Calculated properties

Formula; Space group; Case; Method; Thermopower S with 1e+18 carriers/cm³ at 900 K [μV K⁻¹]; Thermopower S with 1e+19 carriers/cm³ at 900 K [μV K⁻¹]; Thermopower S with 1e+20 carriers/cm³ at 900 K [μV K⁻¹]; Thermopower S with 1e+21 carriers/cm³ at 900 K [μV K⁻¹]
γ′-GaSe; -; holes; r²SCAN with spin–orbit coupling; 574; 377; 190; 59
tetragonal KSn₂Cl₅; I4/mcm, tetragonal; holes; HSE06 with spin–orbit coupling; 753; 555; 356; 159